compound & space group & functional & volume per atom [Å^3/atom] \\
\hline
orthorhombic Pd$_{3}$NiO$_{6}$ & No. 26 & r2SCAN+U & 11.0 \\